Computed values

Crystal & Symmetry & Theory & Absorption of a small sphere in water (400 to 700 nm) [μm²/μm³] & Absorption of a small sphere in water (700 to 1350 nm) [μm²/μm³] \\
\hline
Sc4IrGa3 & P4/mmm & DFT-r2SCAN & 14 & 3.5 \\
intermetallic LaMg₄Ga₂ & #65 & DFT-r2SCAN & 13 & 4.7 \\
intermetallic Ni₃Cu & #139 & DFT-r2SCAN & 17 & 3.2 \\
ytterbium iron germanide YbFe₆Ge₆ & #191 & DFT-r2SCAN & 12 & 4.4 \\
intermetallic Zr₆CoPd & #139 & DFT-r2SCAN & 15 & 3.9 \\
potassium plutonium fluoride KPu₂F₆ & #139 & r²SCAN+U & 4.8 & 1.6 \\
intermetallic YbHg₃ & #194 & DFT-r2SCAN & 18 & 3.3 \\
intermetallic Sc₂MgIn₃ & #65 & DFT-r2SCAN & 15 & 5.8 \\
Ag5SF4 & I4/m & DFT-r2SCAN & 8.2 & 15 \\
In₅P₃Te₃ & #25 & r²SCAN+rVV10 & 5.6 & 0.85 \\
intermetallic AgSn & #194 & DFT-r2SCAN & 9.5 & 1.9 \\
Y₂AsSe & #123 & DFT-r2SCAN & 11 & 25 \\
lutetium iridium germanide Lu₄Ir₇Ge₆ & #229 & DFT-r2SCAN & 7.5 & 3.0 \\
ordered Hf₀.₅Zr₀.₅AuGa & #187 & DFT-r2SCAN & 11 & 3.5 \\
Ti₈Ge₂C₃N₃ & #164 & DFT-r2SCAN & 17 & 4.5 \\
intermetallic Ti₂CrCu & #123 & DFT-r2SCAN & 12 & 5.8 \\
Ba2SnGe2 & Cmmm & DFT-r2SCAN & 16 & 9.6 \\
intermetallic NbPt₁₂Zn₃ & #123 & DFT-r2SCAN & 11 & 3.5 \\
Ti₆SiN₄ & #63 & DFT-r2SCAN & 20 & 4.9 \\
ordered Hf₀.₅Zr₀.₅TiP & #107 & DFT-r2SCAN & 15 & 5.1 \\
PtAu8 & I4/mmm & DFT-r2SCAN & 25 & 3.8 \\
intermetallic Y₄Pd₁₅Sn & #123 & DFT-r2SCAN & 10 & 5.6 \\
ordered Sr₀.₅Ca₀.₅ZnSn & #164 & DFT-r2SCAN & 18 & 2.3 \\
intermetallic Mg₂Pt₂In & #15 & DFT-r2SCAN & 18 & 6.0 \\